Crystal; Space group; Functional; Remark; Result
MnAuCl4; C2/c; HSE06; -; "theoretical Eg^dir 0.95 eV; theoretical band gap in the presence of spin-orbit coupling 0.89 eV"
K4TlAt5; I4/mmm; r²SCAN+rVV10; -; "theoretical Eg^dir 2.60 eV; theoretical band gap in the presence of spin-orbit coupling 1.92 eV; theoretical direct band gap with SOC 1.92 eV"
TbScBr3; Pbam; HSE06; 4f levels left out; theoretical Eg^dir 1.20 eV
lithium hexafluorohafnate (Li2HfF6); P-31m; HSE06; -; "theoretical Eg^dir 10.03 eV; theoretical band gap in the presence of spin-orbit coupling 9.84 eV; theoretical direct band gap with SOC 9.97 eV"
Th2SnO5; P4/nmm; HSE06; -; theoretical Eg^dir 2.49 eV
Na4HgSb2; R-3m; HSE06; -; "theoretical Eg^dir 1.48 eV; theoretical band gap in the presence of spin-orbit coupling 1.05 eV; theoretical direct band gap with SOC 1.30 eV"
Li2SnN2; P-3m1; HSE06; -; "theoretical Eg^dir 3.44 eV; theoretical band gap in the presence of spin-orbit coupling 3.18 eV; theoretical direct band gap with SOC 3.44 eV"
BaSrSiSe4; P2_1/m; HSE06; -; "theoretical Eg^dir 3.33 eV; theoretical band gap in the presence of spin-orbit coupling 3.12 eV"
C10H4N2S6; P-1; r²SCAN+rVV10; -; theoretical Eg^dir 0.47 eV
elpasolite Rb2KCrF6; -; HSE06; -; theoretical Eg^dir 6.02 eV
Bi6FeP2O14F2; C2/c; HSE06; -; "theoretical Eg^dir 2.01 eV; theoretical band gap in the presence of spin-orbit coupling 1.60 eV"
CsLi2Ca2Br7; I4/mmm; HSE06; -; "theoretical Eg^dir 5.95 eV; theoretical band gap in the presence of spin-orbit coupling 5.75 eV"